In the lab, CsK2Sb (Fm-3m) shows a band gap of 1.0 eV (cubic, p-type photocathode).
Q: What does TM give for cubic CsK₂Sb?
A: The computed minimum direct band gap is 1.333 eV.

Measurements on F2Sr (Fm-3m) find a thermal conductivity of 8.5 W/(m K) (single crystal).
Q: What does r2SCAN meta-GGA give for cubic F₂Sr (Fm3̄m, #225) (300 K)?
A: The lattice thermal conductivity is 10 W m⁻¹ K⁻¹, the isotope-pure lattice thermal conductivity (LTC) is 10 W m⁻¹ K⁻¹, the phonon thermal conductivity κph in grains of size 100 nm is 6.8 W m⁻¹ K⁻¹, the phonon thermal diffusivity Dph is 4.3 mm²/s, the isochoric heat capacity Cv is 2.32 MJ/(m³ K) and the heat-capacity-weighted anharmonic linewidth (% of frequency) is 2.3.

Task: estimate the r2SCAN+rVV10 result for LuMgRbS₃ (Cmcm, #63).
Answer: atomic volume 25.5 A^3/atom

Task: estimate the r2SCAN meta-GGA result for NbPt₆Ti₅ (Cmmm, #65).
Answer: quadrupole asymmetry parameter for niobium 0.98, magnitude of e²qQ/h at the Nb site 11.2 MHz and frequency of the uppermost Nb NQR line 1.71 MHz

Q: What does r2SCAN meta-GGA give for LaN₂Sr (C2/m, #12)?
A: The Pugh's ductility index (B/G) is 1.41, the P-wave velocity VP is 4.27 km/s, the vt is 2.58 km/s, the Debye-averaged speed of sound is 2.85 km/s, the Debye temperature is 314 K and the lower limit of lattice thermal conductivity is 0.72 W m⁻¹ K⁻¹.

Task: estimate the r2SCAN meta-GGA result for Ca6ZrS8 (Fm-3m).
Answer: incompressibility 55 GPa

Task: estimate the r2SCAN+rVV10 result for Ca₂GeS₄ (Pnma, #62).
Answer: splitting of the top two valence bands 0.00 eV

Task: estimate the r2SCAN + spin-orbit coupling result for Br₅ClCs₂Tc (I4mm, #107).
Answer: magnetocrystalline anisotropy energy per unit volume 0.34 MJ/m³ and magnetocrystalline anisotropy (MCA) 0.62 meV per magnetic atom

Task: estimate the HSE06 hybrid DFT result for Ba₂Cu₂O₄SSe₂ (C2, #5).
Answer: computed electronic band gap 2.55 eV

Task: estimate the r2SCAN meta-GGA result for NiAs-type CuSn.
Answer: bare plasma frequency ωpl 8.18 eV, RMS Fermi velocity 12.4 ×10⁵ m/s, ρ·λ 9.40 ×10⁻¹⁶ Ω m², plasma frequency along the direction where it is lowest 7.28 eV, max. plasma freq. 8.59 eV and ρλ along the most favorable axis 8.66 ×10⁻¹⁶ Ω m²

Q: What does CHGNet 0.3.0 (machine-learned potential) give for Mg2Cd3Te5 (I-4m2)?
A: The Voigt–Reuss–Hill shear modulus is 3.60 GPa, the aggregate Young's modulus Y (VRH) is 10.45 GPa, the elastic stiffness c11 is 42.31 GPa, the elastic stiffness c12 is 32.48 GPa, the elastic stiffness c13 is 35.07 GPa and the elastic stiffness c33 is 40.54 GPa.

Task: estimate the r2SCAN+rVV10 result for KHo2CuSe4 (Cmcm).
Answer: incompressibility 53 GPa

Q: What does HSE06 hybrid DFT give for Na₂S₂Se₂SnZr (P2/m, #10)?
A: The computed electronic band gap is 0.25 eV.

Q: What does r2SCAN meta-GGA give for CoInLa₅ (P4/mmm, #123)?
A: The nearest-neighbour La–Co distance is 3.00 Å, the shortest La–La distance is 3.18 Å and the nearest-neighbour La–In distance is 3.59 Å.

Q: What does r2SCAN meta-GGA give for Co₃GaMg₂ (R3̄m, #166)?
A: The incompressibility is 117 GPa.

Q: What does r2SCAN meta-GGA give for CoSi₂Y (P2₁/m, #11)?
A: The shear modulus G is 75 GPa and the E is 189 GPa.

Q: What does r2SCAN meta-GGA give for InNaO₂ (I4̄2d, #122)?
A: The lowest Γ-point phonon frequency excluding acoustic modes (imaginary reported as negative) is 153.5 cm^-1, the orientationally averaged electronic relative permittivity εr,∞ is 3.444 and the n_avg (long-wavelength limit, mean over directions) is 1.856.

Q: What does r2SCAN meta-GGA give for Al₂CNiZr₃ (Fd3̄m, #227)?
A: The main component Vzz of the EFG tensor at Zr is -11.1 ×10²¹ V/m², the quadrupole asymmetry parameter for zirconium is 0.28, the magnitude of e²qQ/h at the Zr site is 47.0 MHz, the frequency of the uppermost Zr NQR line is 13.9 MHz, the main component Vzz of the EFG tensor at Ni is -0.35 ×10²¹ V/m² and the quadrupole asymmetry parameter for nickel is 0.00.

Q: What does HSE06 + spin-orbit coupling give for electrons in wurtzite-derived CdGeN₂?
A: The Seebeck coefficient at 300 K and a carrier concentration of 1e+18 cm⁻³ is -277 μV/K, the Seebeck coefficient at 300 K and a carrier concentration of 1e+19 cm⁻³ is -109 μV/K and the Seebeck coefficient at 300 K and a carrier concentration of 1e+20 cm⁻³ is -29 μV/K.

Q: What does r2SCAN+U give for CrO₆Se₂ (P2₁/c, #14)?
A: The 44 component of the elastic stiffness tensor in Voigt notation is 54.9 GPa, the 55 component of the elastic stiffness tensor in Voigt notation is 34.6 GPa, the 66 component of the elastic stiffness tensor in Voigt notation is 21.3 GPa, the 15 component of the elastic stiffness tensor in Voigt notation is 3.2 GPa, the 25 component of the elastic stiffness tensor in Voigt notation is 3.9 GPa and the 35 component of the elastic stiffness tensor in Voigt notation is 4.1 GPa.

Q: What does r2SCAN shifted to the HSE06 gap give for Sc₂Se₃ (P3̄1c, #163)?
A: The computed blueshift of the absorption onset from the bandgap is 0.38 eV, the energy at which direct absorption first reaches 10 per micrometre is 2.55 eV, the α at 589 nm (direct transitions only) is 0.39 per μm and the photovoltaic efficiency limit of a 0.5 μm film from direct optical transitions is 15.7 %.

Q: What does r2SCAN+rVV10 give for the copper(111) (Fm3̄m)/CuNbO₃(021) (C2/m) interface (remark: this method failed a lab check: work of separation)?
A: The interface separation energy is 0.922 J/m^2.

Q: What does DFT (PBEsol) give for Na5LiO6 (R32)?
A: The electron effective mass m* is 0.61 mₑ.

Task: estimate the r2SCAN+rVV10 result for kaolinite (Al₂H₄O₉Si₂).
Answer: 45 component of the elastic stiffness tensor in Voigt notation 1.2 GPa, 46 component of the elastic stiffness tensor in Voigt notation -0.7 GPa and 56 component of the elastic stiffness tensor in Voigt notation 1.2 GPa

Q: What does r2SCAN meta-GGA give for Y2ZnGa3 (Fmmm)?
A: The real dielectric function ε1(633 nm) is 0.20 and the imaginary part of the dielectric constant at a wavelength of 633 nm is 13.

Task: estimate the r2SCAN+rVV10 result for amorphous Zn65In25Ga10 oxide (remark: a learned potential made the glass).
Answer: density d 5.95 g cm⁻³

Task: estimate the r2SCAN meta-GGA result for CrO₄Sb (I4₁md, #109).
Answer: atomic volume 10.8 A^3/atom

Task: estimate the r2SCAN meta-GGA result for AlFeNbRu (F4̄3m, #216).
Answer: rms vibrational amplitude of niobium along a single axis at T = 0 K 0.031 Å, rms vibrational amplitude of iron along a single axis at T = 0 K 0.037 Å, rms vibrational amplitude of ruthenium along a single axis at T = 0 K 0.030 Å and rms vibrational amplitude of aluminum along a single axis at T = 0 K 0.046 Å

Q: What does r2SCAN+rVV10 with HSE06 band edges give for the platinum dioxide (110) (Pnnm)/scandium vanadate (110) (I4₁/amd) heterojunction?
A: The valence band offset ΔEv (positive if lower in the substrate) is 1.29 eV and the conduction band offset ΔEc (positive if lower in the substrate) is -0.741 eV.

Task: estimate the r2SCAN+rVV10 result for Ca₂Cl₅I₂Rb₃ (I4/mmm, #139).
Answer: hull distance 7 meV/atom, cohesive energy (E_coh) 3.74 eV atom⁻¹, ρ_calc 3.11 g cm⁻³ and SOC-corrected formation energy -2.374 eV atom⁻¹

Q: What does r2SCAN meta-GGA give for Al₂CGe₂Sc₂ (I4/mmm, #139)?
A: The main component Vzz of the EFG tensor at C is -1.47 ×10²¹ V/m² and the quadrupole asymmetry parameter for carbon is 0.00.

Q: What does r2SCAN+rVV10 give for Ca₂Ga₂O₂Se₃ (P3̄m1, #164) (300 K)?
A: The phononic part of the thermal conductivity for heat flow along the crystallographic a axis is 11 W m⁻¹ K⁻¹, the b-direction phonon thermal conductivity kph is 11 W m⁻¹ K⁻¹ and the c-axis lattice thermal conductivity is 1.2 W m⁻¹ K⁻¹.